First-principles data

According to r2SCAN meta-GGA, LiBeN (P21/c) has an electronic permittivity of 4.11, an ionic permittivity of 4.74, a refractive index of 2.03, a birefringence of 0.148, a reflectance below the gap of 0.115 and an electronic polarisability of 3.07 Å³ per formula unit.
At the r²SCAN+U and HSE06 level, ZnFeF4 (Cmmm) shows an electronic permittivity of 2.34, an ionic permittivity of 4.92, a refractive index of 1.53, a birefringence of 0.028, a reflectance below the gap of 0.044 and an electronic polarisability of 5.25 Å³ per formula unit.
According to r2SCAN meta-GGA, YP3O9 (Cc) has an electronic permittivity of 2.43, an ionic permittivity of 3.19, a refractive index of 1.56, a birefringence of 0.024, a reflectance below the gap of 0.048 and an electronic polarisability of 14.8 Å³ per formula unit.
According to r2SCAN meta-GGA, Ca3In2Si3O12 (Ia-3d) has an electronic permittivity of 3.23, an ionic permittivity of 6.32, a refractive index of 1.80, a birefringence of 0.000, a reflectance below the gap of 0.081 and an electronic polarisability of 23.9 Å³ per formula unit. In the lab, it shows a refractive index of 1.775 (at 589 nm).
According to HSE06 hybrid DFT, rock-salt PbTe (Fm-3m) has an electronic permittivity of 22.1, a refractive index of 4.70, a birefringence of 0.000, a reflectance below the gap of 0.422 and an electronic polarisability of 14.3 Å³ per formula unit. When it is measured, the electronic permittivity is 32.8 and the refractive index is 5.5 (infrared).
At the r2SCAN meta-GGA level, CuZn2GaS4 (I-42m) shows an electronic permittivity of 6.29, an ionic permittivity of 2.73, a refractive index of 2.51, a birefringence of 0.027, a reflectance below the gap of 0.185 and an electronic polarisability of 23.2 Å³ per formula unit.
At the HSE06 hybrid DFT level, tantalum oxide nitride (TaON) (C2/m) shows an electronic permittivity of 6.14, a refractive index of 2.48, a birefringence of 0.212, a reflectance below the gap of 0.181 and an electronic polarisability of 6.08 Å³ per formula unit.
At the r2SCAN meta-GGA level, Ge3Si13 (P1) shows an electronic permittivity of 12.2, an ionic permittivity of 0.01, a refractive index of 3.49, a birefringence of 0.001, a reflectance below the gap of 0.308 and an electronic polarisability of 62.0 Å³ per formula unit.